Simulation summary

According to DFT (r2SCAN), Ca$_3$PbS$_4$ in Pmmm has a conventional cell volume of 193.0 Å³ and a number of formula units Z of 1. According to DFT (r2SCAN), Lu$_3$Si$_4$H$_2$ in P$\bar{6}$2m has a conventional cell volume of 145.7 Å³ and a number of formula units Z of 1. At the rSCAN level, antifluorite magnesium germanide in Fm$\bar{3}$m shows a conventional cell volume (12 atoms) of 259.0 Å³. According to DFT (r2SCAN), Nb3Pd4C3 in P4/nmm has a conventional cell volume of 259.6 Å³ and a number of atoms in the cell of 20. At the vdW-DF2 level, pyrite-type ruthenium disulfide in Pa$\bar{3}$ shows a conventional cell volume of 199.8 Å³ and a number of formula units Z of 4. At the DFT (r2SCAN) level, Ba$_2$(AsO$_4$)F in Pbcm shows a conventional cell volume (Z = 4) of 573.1 Å³. According to DFT (r2SCAN), KCd2Zn2As3 in R-3m has a conventional cell volume (hexagonal axes) of 588.3 Å³, a number of atoms in the cell of 24 and a volume per atom of 24.51 Å³. At the r2SCAN+rVV10 level, RbTl2NpCl6 in R3 shows a conventional cell volume (hexagonal axes) of 1019 Å³ and a number of atoms in the cell of 30. According to WC, ScNi3B2 in P6/mmm has a conventional cell volume of 61.32 Å³ and a number of atoms in the cell of 6. At the DFT (r2SCAN) level, Sr2PtSn2 in C2/m shows a conventional cell volume (20 atoms) of 574.2 Å³. According to RPBE, CuCd(SeO$_3$)$_2$ in P2$_1$/c (remark: it relaxed far from the starting structure) has a conventional cell volume of 720.0 Å³ and a number of atoms in the cell of 40. According to DFT (r2SCAN), KScS$_2$ in R$\bar{3}$m has a conventional cell volume (hexagonal axes, 12 atoms) of 276.0 Å³. According to DFT (r2SCAN), Mo12CoIr3 in Fm-3 has a conventional cell volume (Z = 4) of 971.7 Å³. At the PET-OMat-S (machine-learned potential) level, KEuAu$_2$As$_2$ in P$\bar{3}$m1 shows a conventional cell volume (6 atoms) of 157.3 Å³ and a volume per atom of 26.22 Å³. According to DFT (r2SCAN), In$_2$Al$_2$As$_3$P in R3m has a conventional cell volume (hexagonal axes) of 598.4 Å³ and a number of formula units Z of 3. At the DFT (r2SCAN) level, MgCu$_3$S$_2$TeSe in Pm shows a conventional cell volume (8 atoms) of 168.6 Å³. At the hybrid DFT (HSE06) level, TiNb$_2$Al in P4$_2$/mmc shows a conventional cell volume (8 atoms) of 135.6 Å³. At the DFT (r2SCAN) level, NbWCN in P3m1 shows a conventional cell volume of 86.50 Å³ and a number of atoms in the cell of 8. According to DFT (r2SCAN), Y$_2$Pd in I4/mmm has a conventional cell volume (Z = 2) of 151.6 Å³ and a volume per atom of 25.26 Å³. According to r2SCAN+rVV10, Cd$_3$S$_2$Cl$_2$ in R$\bar{3}$m has a conventional cell volume (hexagonal axes) of 461.4 Å³ and a number of formula units Z of 3. According to PET-OMat-S+D3(BJ) (machine-learned potential), CsAuSe$_3$ in C2/c has a conventional cell volume of 612.8 Å³, a number of atoms in the cell of 20 and a volume per atom of 30.64 Å³. According to PET-MAD-S 1.6 (machine-learned potential), Au2PbSb2 in Cmcm has a conventional cell volume of 612.8 Å³ and a number of formula units Z of 4. According to r2SCANh, MgGa2S3Se in P1 has a conventional cell volume (7 atoms) of 160.9 Å³. According to DFT-PBEsol, Nb$_2$Fe in I4/mmm has a conventional cell volume (6 atoms) of 91.44 Å³ and a volume per atom of 15.24 Å³.